First-principles data

Q: What does DFT-PBEsol give for Sr2TeH2 (I4/mmm)?
A: The unit cell volume (10 atoms) is 216.6 Å³.